Simulation summary

DFT (r2SCAN) predicts that Co1 Fe8 (I4/mmm) has a conventional cell volume of 209.2 Å³ and a number of formula units Z of 2.
DFT (r2SCAN) gives Al14 Si1 Ta2 Zn3 (R-3m) a conventional cell volume (hexagonal axes) of 937.8 Å³ and a number of formula units Z of 3.
DFT-PBEsol predicts that Ca1 Ga1 (Cmcm) has a conventional cell volume of 198.1 Å³ and a number of atoms in the cell of 8.
r2SCAN+rVV10 predicts that As1 Ba2 H2 P1 Sr2 (P21/m) has a conventional cell volume of 430.9 Å³ and a number of formula units Z of 2.
DFT-PBEsol predicts that TiNbCo2Cu (P42/mnm) has a conventional cell volume (Z = 4) of 264.4 Å³.
DFT-PBEsol predicts that Mg2GdPd (I4/mmm) has a conventional cell volume of 160.5 Å³ and a number of atoms in the cell of 8.
revPBE+D3 predicts that A15 Mo3Si has a conventional cell volume of 112.6 Å³ and a number of atoms in the cell of 8.
DFT (r2SCAN) gives SeOCl2 (Pmn21) a conventional cell volume of 212.6 Å³ and a number of formula units Z of 2.
DFT-PBEsol predicts that Cs2AgBiBr6 (Fm-3m) has a conventional cell volume of 1400 Å³, a number of atoms in the cell of 40 and a volume per atom of 35.01 Å³.
DFT-PBEsol gives Al2 Lu1 O6 Y1 (P-3m1) a conventional cell volume (10 atoms) of 113.7 Å³.
PET-OMat-S+D3(BJ) (machine-learned potential) predicts that Co1 Sb1 Sc4 (C2/c) has a conventional cell volume of 497.7 Å³ and a number of atoms in the cell of 24.
DFT-PBEsol predicts that Ni1 Pd1 Si2 (Pmc21) has a conventional cell volume of 105.3 Å³ and a number of formula units Z of 2.
r2SCAN+rVV10 gives Co1 La2 S5 Ti1 (Pnma) a conventional cell volume (Z = 4) of 728.6 Å³.
DFT-PBEsol gives K2CuGaCl6 (Fm-3m) a conventional cell volume (Z = 4) of 910.7 Å³.
hybrid DFT (HSE06) gives As2 Ge1 K1 Rb1 (Ima2) a conventional cell volume of 653.9 Å³, a number of formula units Z of 4 and a volume per atom of 32.70 Å³.
PET-OMAD-S (machine-learned potential) gives Ca1 Li1 Sn1 (I4/mmm) a conventional cell volume of 300.8 Å³ and a number of atoms in the cell of 12.
DFT (r2SCAN) predicts that Co1 Cr1 Ir1 Pd1 Pt1 Zn3 (P4/nmm) has a conventional cell volume (Z = 4) of 424.3 Å³.
DFT (r2SCAN) predicts that Ni has a conventional cell volume of 42.22 Å³ and a number of atoms in the cell of 4.
DFT-PBE predicts that Br1 S1 Zr1 (Pmmn) has a conventional cell volume (Z = 2) of 169.3 Å³.
PET-MAD-S 1.6+D3(BJ) (machine-learned potential) gives Ga2 Ge1 O6 Zn1 (P-3m1) a conventional cell volume (10 atoms) of 111.0 Å³.
DFT (r2SCAN) predicts that Br6 Ga1 Pb1 Tl1 (P3) has a conventional cell volume (Z = 1) of 293.8 Å³.
r2SCAN+rVV10 predicts that Ca9 H18 O17 Te1 (Cm) has a conventional cell volume of 1065 Å³, a number of formula units Z of 2 and a volume per atom of 11.83 Å³.
r2SCAN+rVV10 predicts that Ba2 H1 I1 O1 (Cmme) has a conventional cell volume (20 atoms) of 560.6 Å³ and a volume per atom of 28.03 Å³.
MACE-MPA-0 (machine-learned potential) gives ordered Cd0.25Hg0.25Zn0.5S (R3m) a conventional cell volume (hexagonal axes, 24 atoms) of 560.5 Å³.
DFT (LDA) predicts that Ge1 Hf1 O4 (Cmmm) has a conventional cell volume of 128.3 Å³, a number of formula units Z of 2 and a volume per atom of 10.69 Å³.
DFT-PBEsol gives Ge6 Mo2 Si2 Ti1 W1 (Imm2) a conventional cell volume of 350.8 Å³, a number of atoms in the cell of 24 and a volume per atom of 14.62 Å³.
AM05 predicts that Pd2 Sn1 (P63/mmc) has a conventional cell volume (Z = 2) of 98.11 Å³ and a volume per atom of 16.35 Å³.
DFT (r2SCAN) gives Ga2 Se2 Te1 (Cc) a conventional cell volume of 555.0 Å³, a number of atoms in the cell of 20 and a volume per atom of 27.75 Å³.
r2SCAN+rVV10 gives RhF3 (R-3c) a conventional cell volume (hexagonal axes) of 274.1 Å³ and a number of formula units Z of 6.
HSEsol predicts that TiNb4 (C2/m) has a conventional cell volume (Z = 2) of 172.9 Å³.
SCAN+rVV10 predicts that Al4 Ga2 Pd1 Y1 (P4/mmm) has a conventional cell volume of 142.4 Å³ and a number of atoms in the cell of 8.
r2SCAN+D3(BJ)-ATM predicts that Cu1 Ga2 Pd1 (P4/mmm) has a conventional cell volume of 55.29 Å³ and a number of atoms in the cell of 4.